| formula | space group | system | theory | remark | result |
|---|---|---|---|---|---|
| Cd1 Ir2 O6 | P-31m | - | r2SCAN | - | magnetization M 0.00 Bohr magnetons per atom |
| I2 Li5 N1 | Immm | - | r2SCAN | - | hole mass along the a-axis 3.2 m0; c-axis hole effective mass 6.0 m0 |
| Ge4 La1 Rh6 | P-6m2 | - | r2SCAN | - | magnetization M 0.00 Bohr magnetons per atom |
| Ag2 Hg1 S3 Sn1 Te1 | Cm | (010) surface, 4.1 Å film | PBEsol | - | CBM depth below vacuum 4.90 eV |
| LiCa3OsO6 | R-3c | - | HSE06 | - | calculated energy band gap 2.73 eV |
| interface of PbHfxTi1−xO3 (x = 0.75) with potassium niobate, coherently strained to (001)-oriented PbHf0.75Ti0.25O3 | - | - | a dielectric-dependent hybrid with spin–orbit coupling | this method failed a lab check: barrier for electrons | conduction band offset ΔE_c (positive if lower in PbHf0.75Ti0.25O3) -1.31 eV |
| Al14 Fe3 Y2 | P6_3/mmc | - | r2SCAN | - | magnetization M 0.04 Bohr magnetons per atom |
| Al1 Ga3 In2 P4 Sb2 | Cm | - | LDA | doubtful: it includes the strain energy of another functional's geometry | energy of mixing ΔE_mix (reference states: InGa2P2Sb and InAl2P2Sb, both in space group Cm) 10.64 meV per atom |